Computed values

[G0W0+BSE] Cd2YSbO6 (R3), keeping the Cd2YBiO6 lattice: BSE refractive index at 589 nm = 2.130
[r²SCAN+rVV10] RbTlGeSe2S (C2/m): conduction-band density-of-states effective mass = 1.9 m₀, N_c at 300 K = 6.4e+19 cm⁻³, energy separation to the next conduction band = 0.56 eV, hole eff. mass = 1.1 m₀, hole DOS effective mass = 2.9 m₀, effective density of states for holes at T = 300 K = 1.3e+20 cm⁻³
[r²SCAN+rVV10] Rb2Ge2S5 (C2/c), 300 K: cutoff frequency for 50% of the phonon heat transport = 21 cm-1, cutoff frequency for 90% of the phonon heat transport = 69 cm-1
[r²SCAN] Fe2NiB (I-4) (remark: metallic, and in good metals electrons carry most of the heat): B/G ratio = 2.27, longitudinal acoustic velocity = 6.64 km/s, transverse acoustic velocity = 3.50 km/s, average sound speed v_avg = 3.91 km/s, T_D = 547 K, minimum lattice thermal conductivity κ_min = 1.7 W/(m·K)